PuLiNaCl₅ in C2/c | r2SCAN+U | atomic volume: 28.0 Å3/atom